Computed values

r2SCAN gives GaInSc6 (P4/mmm, No. 123) a spectral reflectance R(λ) at 450 nm of 36 %, a spectral reflectance R(λ) at 550 nm of 54 %, a spectral reflectance R(λ) at 633 nm of 60 % and a spectral reflectance R(λ) at 650 nm of 60 %.
r2SCAN predicts that In5Ni2Ca (Immm, No. 71) has a spectral reflectance R(λ) at 450 nm of 59 %, a spectral reflectance R(λ) at 550 nm of 54 %, a spectral reflectance R(λ) at 633 nm of 58 % and a spectral reflectance R(λ) at 650 nm of 59 %.
r2SCAN gives ZnPt8La3 (R3m, No. 160) a spectral reflectance R(λ) at 450 nm of 54 %, a spectral reflectance R(λ) at 550 nm of 51 %, a spectral reflectance R(λ) at 633 nm of 51 % and a spectral reflectance R(λ) at 650 nm of 51 %.
r2SCAN predicts that NiYSb2 (P4/nmm, No. 129) has a spectral reflectance R(λ) at 450 nm of 53 %, a spectral reflectance R(λ) at 550 nm of 43 %, a spectral reflectance R(λ) at 633 nm of 48 % and a spectral reflectance R(λ) at 650 nm of 50 %.
r2SCAN gives IrBaAs2 (Cmcm, No. 63) a spectral reflectance R(λ) at 450 nm of 43 %, a spectral reflectance R(λ) at 550 nm of 44 %, a spectral reflectance R(λ) at 633 nm of 44 % and a spectral reflectance R(λ) at 650 nm of 44 %.
r2SCAN predicts that AgCo2Y2 (P4/mbm, No. 127) has a spectral reflectance R(λ) at 450 nm of 53 %, a spectral reflectance R(λ) at 550 nm of 53 %, a spectral reflectance R(λ) at 633 nm of 55 % and a spectral reflectance R(λ) at 650 nm of 56 %.
r2SCAN predicts that LaPd2Sb2 (P4/nmm) has a spectral reflectance R(λ) at 450 nm of 46 %, a spectral reflectance R(λ) at 550 nm of 49 %, a spectral reflectance R(λ) at 633 nm of 49 % and a spectral reflectance R(λ) at 650 nm of 49 %.
r2SCAN predicts that MnPtCuGa (F-43m) has a spectral reflectance R(λ) at 450 nm of 35 %, a spectral reflectance R(λ) at 550 nm of 48 %, a spectral reflectance R(λ) at 633 nm of 50 % and a spectral reflectance R(λ) at 650 nm of 52 %.
r2SCAN gives AlAu (P21/m, No. 11) a spectral reflectance R(λ) at 450 nm of 62 %, a spectral reflectance R(λ) at 550 nm of 58 %, a spectral reflectance R(λ) at 633 nm of 61 % and a spectral reflectance R(λ) at 650 nm of 61 %.
r2SCAN gives RhNdGe (Pnma, No. 62) a spectral reflectance R(λ) at 450 nm of 46 %, a spectral reflectance R(λ) at 550 nm of 47 %, a spectral reflectance R(λ) at 633 nm of 45 % and a spectral reflectance R(λ) at 650 nm of 44 %.
r2SCAN predicts that MnFePd4Ga2 (P4/mmm) has a spectral reflectance R(λ) at 450 nm of 41 %, a spectral reflectance R(λ) at 550 nm of 45 %, a spectral reflectance R(λ) at 633 nm of 53 % and a spectral reflectance R(λ) at 650 nm of 54 %.
r2SCAN predicts that In2Cu9La3 (Immm, No. 71) has a spectral reflectance R(λ) at 450 nm of 52 %, a spectral reflectance R(λ) at 550 nm of 60 %, a spectral reflectance R(λ) at 633 nm of 63 % and a spectral reflectance R(λ) at 650 nm of 63 %.